DFT (r2SCAN) predicts that SnSiO4 [#65] has a conventional cell volume of 118.4 Å³ and a number of formula units Z of 2.
DFT-PBE predicts that ZrHfSiGeO8 [#119] has a volume of the unit cell of 276.8 Å³ and a number of formula units Z of 2.
DFT (r2SCAN) predicts that BiInS2 [R-3m] has a unit cell volume (hexagonal axes, Z = 3) of 315.0 Å³ and a volume per atom of 26.25 Å³.
hybrid DFT (HSE06) gives Gd3O(CO3)3(OH) [R3] a volume of the unit cell (hexagonal axes) of 614.0 Å³, a number of formula units Z of 3 and a volume per atom of 11.37 Å³.
PET-OMat-S (machine-learned potential) predicts that Pt7Ag6 [R-3m] has a volume of the unit cell (hexagonal axes, Z = 3) of 681.5 Å³.
DFT-PBE gives iridium nickel silicide (IrNi3Si2) [#164] a unit-cell volume of 70.02 Å³, a number of formula units Z of 1 and a volume per atom of 11.67 Å³.
SevenNet-l3i5 (machine-learned potential) gives TaPtNi2 intermetallic [#123] a volume of the conventional unit cell (4 atoms) of 54.56 Å³.
DFT-PBEsol predicts that MgCdS2O8 [Amm2] has a unit cell volume of 283.7 Å³ and a number of formula units Z of 2.
DFT-PBEsol predicts that Ti2CoCu intermetallic [#225] has a cell volume of 212.3 Å³ and a number of atoms in the cell of 16.
DFT-PBEsol gives CaBC5 [#38] a cell volume of 150.2 Å³ and a number of formula units Z of 2.
DFT (r2SCAN) gives NiSrGeN [#129] a conventional cell volume of 130.6 Å³ and a number of formula units Z of 2.
hybrid DFT (HSE06) predicts that GeO2 [#12] has a unit-cell volume of 175.5 Å³ and a number of atoms in the cell of 18.
DFT-PBEsol gives Nb5Pb [P2/m] (remark: doubtful: it relaxed to a cell whose proportions differ from the given one's by over 8%) a volume of the conventional unit cell of 110.2 Å³ and a number of atoms in the cell of 6.
PET-OMat-S (machine-learned potential) gives niobium molybdenum boride (NbMoB2) [#26] a cell volume V of 87.82 Å³ and a number of formula units Z of 2.
DFT (r2SCAN) gives In2CS [#122] a unit cell volume (16 atoms) of 332.2 Å³ and a volume per atom of 20.76 Å³.
DFT-PBEsol gives Pb3CaGe2O8 [#5] a unit cell volume (Z = 2) of 422.2 Å³.
rev-vdW-DF2 gives rhombohedral Bi2Te3 [#166] a volume of the conventional unit cell (hexagonal axes) of 527.8 Å³, a number of atoms in the cell of 15 and a volume per atom of 35.19 Å³.
r²SCAN+rVV10 gives ordered Cs0.25Rb0.25K0.5NbO3 [#139] a unit cell volume of 523.1 Å³, a number of atoms in the cell of 40 and a volume per atom of 13.08 Å³.
r²SCAN+D3(BJ) predicts that InAlSSe2 [#9] has a cell volume V of 521.6 Å³, a number of atoms in the cell of 20 and a volume per atom of 26.08 Å³.
DFT (r2SCAN) gives Fe5Ir4Al intermetallic [#65] a conventional cell volume of 264.4 Å³, a number of formula units Z of 2 and a volume per atom of 13.22 Å³.
hybrid DFT (HSE06) predicts that potassium magnesium hafnium telluride (K2MgHfTe4) [#121] has a unit cell volume of 565.2 Å³ and a number of atoms in the cell of 16.
DFT (r2SCAN) gives barium zinc oxide (BaZnO2) [#152] a volume of the unit cell of 202.0 Å³ and a number of atoms in the cell of 12.
r²SCAN+rVV10 gives Sr2TeSeV4O16 [#12] a unit cell volume of 705.1 Å³ and a number of formula units Z of 2.
BLYP predicts that matlockite-type BiOI (remark: it relaxed far from the starting structure) has a unit-cell volume (6 atoms) of 256.4 Å³ and a volume per atom of 42.74 Å³.